diruthenium phosphide [Pnma] was studied in r²SCAN, where its largest atomic moment equals 0.70 μB, its magnetisation equals 0.28 T, its size of the spin polarisation at Fermi level equals 36 % and its lead of parallel spins over the best other order equals 5.9 meV per magnetic atom.
Within r²SCAN, BaCoO<sub>2</sub> [P3<sub>1</sub>21] is found to have a largest atomic moment of 2.22 μB, a magnetisation of 0.00 T and a lead of parallel spins over the best other order of -125 meV per magnetic atom.
Within r²SCAN, Ce<sub>2</sub>CoSi<sub>2</sub> [C2/m] (remark: the magnetic order is undecided) is found to have a largest atomic moment of 1.23 μB, a magnetisation of 0.13 T, a size of the spin polarisation at Fermi level of 79 % and a lead of parallel spins over the best other order of 0.0 meV per magnetic atom.
Sc<sub>9</sub>B [R-3m] was studied in r²SCAN (remark: the magnetic order is undecided), where its largest atomic moment equals 0.47 μB, its magnetisation equals 0.00 T, its size of the spin polarisation at Fermi level equals 0.00 % and its lead of parallel spins over the best other order equals -1 meV per magnetic atom.
Within r2SCAN+U, KSr<sub>2</sub>Ni<sub>2</sub>O<sub>6</sub> [I4/mmm] (remark: the magnetic order is undecided) is found to have a largest atomic moment of 1.07 μB, a magnetisation of 0.08 T, a size of the spin polarisation at Fermi level of 100 % and a lead of parallel spins over the best other order of 0.0 meV per magnetic atom.
K<sub>2</sub>NiO<sub>2</sub> [I4/mmm] was studied in r2SCAN+U, where its largest atomic moment equals 1.36 μB, its magnetisation equals 0.00 T and its lead of parallel spins over the best other order equals -6 meV per magnetic atom.
Within r2SCAN+U, Y<sub>7</sub>GeVW<sub>7</sub>O<sub>32</sub> [P1] (remark: the magnetic order is undecided) is found to have a largest atomic moment of 0.79 μB, a magnetisation of 0.16 T and a lead of parallel spins over the best other order of 0.0 meV per magnetic atom.
RbCrVO3F3 [P3] was studied in r2SCAN+U (remark: the magnetic order is undecided), where its largest atomic moment equals 2.38 μB, its magnetisation equals 0.25 T and its lead of parallel spins over the best other order equals 0.0 meV per magnetic atom.
Within r²SCAN, ScFeCo<sub>2</sub> [R-3m] is found to have a largest atomic moment of 2.80 μB, a magnetisation of 1.05 T, a size of the spin polarisation at Fermi level of 55 % and a lead of parallel spins over the best other order of 144 meV per magnetic atom.
Within r²SCAN, Fe<sub>3</sub>As [P6<sub>3</sub>/mmc] is found to have a largest atomic moment of 2.78 μB, a magnetisation of 1.89 T, a size of the spin polarisation at Fermi level of 36 % and a lead of parallel spins over the best other order of 58 meV per magnetic atom.
Within r2SCAN+U+rVV10, La<sub>2</sub>NiHfO<sub>6</sub> [P2<sub>1</sub>/c] is found to have a largest atomic moment of 1.71 μB, a magnetisation of 0.00 T and a lead of parallel spins over the best other order of -3.6 meV per magnetic atom.
Pr<sub>2</sub>UN<sub>3</sub> [C2/m] was studied in r2SCAN+rVV10 (remark: 4f moments left out), where its largest atomic moment equals 0.91 μB, its magnetisation equals 0.00 T, its size of the spin polarisation at Fermi level equals 0.00 % and its lead of parallel spins over the best other order equals -25 meV per magnetic atom.
CuHfF<sub>2</sub> [P1] was studied in r²SCAN (remark: the magnetic order is undecided), where its largest atomic moment equals 0.29 μB, its magnetisation equals 0.04 T and its size of the spin polarisation at Fermi level equals 15 %.
Rb<sub>12</sub>AgU<sub>5</sub>Br<sub>36</sub> [P-1] was studied in r2SCAN+U (remark: the magnetic order is undecided), where its largest atomic moment equals 1.93 μB and its magnetisation equals 0.03 T.
Ta<sub>5</sub>S<sub>8</sub> [P6<sub>3</sub>/mmc] was studied in r²SCAN, where its largest atomic moment equals 0.69 μB, its magnetisation equals 0.06 T, its size of the spin polarisation at Fermi level equals 74 % and its lead of parallel spins over the best other order equals 14 meV per magnetic atom.
Within r²SCAN, Ti<sub>3</sub>Mn<sub>2</sub>In [P3m1] is found to have a largest atomic moment of 3.44 μB, a magnetisation of 0.11 T and a size of the spin polarisation at Fermi level of 76 %.
Within r2SCAN+U+rVV10, Cu(NO3)2 [P41212] (remark: the magnetic order is undecided) is found to have a largest atomic moment of 0.65 μB, a magnetisation of 0.09 T and a lead of parallel spins over the best other order of 0.0 meV per magnetic atom.
Within r²SCAN, ScRuMoO<sub>6</sub> [P-42<sub>1</sub>m] is found to have a largest atomic moment of 0.38 μB, a magnetisation of 0.00 T, a size of the spin polarisation at Fermi level of 0.00 % and a lead of parallel spins over the best other order of -20 meV per magnetic atom.
Ca<sub>3</sub>Zr<sub>4</sub>As<sub>3</sub> [P2<sub>1</sub>/m] was studied in r²SCAN, where its largest atomic moment equals 0.42 μB, its magnetisation equals 0.00 T, its size of the spin polarisation at Fermi level equals 0.00 % and its lead of parallel spins over the best other order equals -15 meV per magnetic atom.
FePt<sub>2</sub> [I4/mmm] was studied in r²SCAN, where its largest atomic moment equals 3.34 μB, its magnetisation equals 1.05 T, its size of the spin polarisation at Fermi level equals 41 % and its lead of parallel spins over the best other order equals 14 meV per magnetic atom.
CoInTeO<sub>5</sub> [P2<sub>1</sub>/m] was studied in r2SCAN+U+rVV10, where its largest atomic moment equals 2.62 μB, its magnetisation equals 0.00 T and its lead of parallel spins over the best other order equals -13 meV per magnetic atom.
Within revTPSS, Fe<sub>21</sub>Al<sub>2</sub>B<sub>6</sub> [Fm-3m] (remark: the magnetic order is undecided) is found to have a largest atomic moment of 2.60 μB, a magnetisation of 1.70 T and a size of the spin polarisation at Fermi level of 25 %.
LuCo<sub>2</sub>Al<sub>3</sub> [P6/mmm] was studied in r²SCAN, where its largest atomic moment equals 1.01 μB, its magnetisation equals 0.00 T, its size of the spin polarisation at Fermi level equals 0.00 % and its lead of parallel spins over the best other order equals -24 meV per magnetic atom.
YZrIrO<sub>6</sub> [Pbca] was studied in r²SCAN, where its largest atomic moment equals 0.55 μB, its magnetisation equals 0.00 T and its lead of parallel spins over the best other order equals -85 meV per magnetic atom.
VAu5BeSb3 [Pmma] was studied in r2SCAN+rVV10, where its largest atomic moment equals 1.86 μB, its magnetisation equals 0.00 T, its size of the spin polarisation at Fermi level equals 0.00 % and its lead of parallel spins over the best other order equals -85 meV per magnetic atom.
gadolinium oxyselenide [P-3m1] was studied in r²SCAN, where its largest atomic moment equals 6.86 μB, its magnetisation equals 0.00 T and its lead of parallel spins over the best other order equals -6 meV per magnetic atom.
Within r2SCAN+U, NiAsO<sub>3</sub> [P2<sub>1</sub>/c] is found to have a largest atomic moment of 1.70 μB, a magnetisation of 0.00 T and a lead of parallel spins over the best other order of -12 meV per magnetic atom.
Within r²SCAN, Mo<sub>2</sub>CoSn [P3] is found to have a largest atomic moment of 2.01 μB and a size of the spin polarisation at Fermi level of 23 %.
Within r2SCAN+rVV10, Mn<sub>2</sub>CrSbS<sub>6</sub> [P-1] is found to have a largest atomic moment of 3.98 μB, a magnetisation of 0.00 T and a lead of parallel spins over the best other order of -28 meV per magnetic atom.
NiAl<sub>7</sub>W<sub>12</sub>O<sub>48</sub> [P1] was studied in PBE0 (remark: the magnetic order is undecided), where its largest atomic moment equals 2.23 μB and its magnetisation equals 0.03 T.
Within r2SCAN+rVV10, LiTi<sub>3</sub>Te<sub>6</sub> [P-31m] (remark: the magnetic order is undecided) is found to have a largest atomic moment of 0.37 μB, a magnetisation of 0.05 T, a size of the spin polarisation at Fermi level of 60 % and a lead of parallel spins over the best other order of 0.0 meV per magnetic atom.
Within r²SCAN, Ti<sub>6</sub>PtSn [Pm-3] (remark: the magnetic order is undecided) is found to have a largest atomic moment of 0.05 μB, a magnetisation of 0.04 T, a size of the spin polarisation at Fermi level of 5 % and a lead of parallel spins over the best other order of 0.0 meV per magnetic atom.